With r2SCAN+rVV10, we obtain for Sn2AgTe3 (space group Immm, orthorhombic) a conventional cell volume of 343.3 Å³, a number of formula units Z of 2 and a volume per atom of 28.61 Å³.

Calculations on LuPtSn (space group P-62m) with r2SCAN yield a conventional cell volume of 187.2 Å³, a number of formula units Z of 3 and a volume per atom of 20.80 Å³.

With r2SCAN, we obtain for Zr5B3 (space group Cmcm, orthorhombic) a conventional cell volume of 512.0 Å³ and a number of atoms in the cell of 32.

Calculations on cubic FeBaO3 with PBE yield a conventional cell volume of 62.35 Å³, a number of formula units Z of 1 and a volume per atom of 12.47 Å³.